First-principles data

formula  space group  method  volume of the unit cell (16 atoms) [Å³]
MgIrCuGa  F-43m  DFT-PBEsol  223.0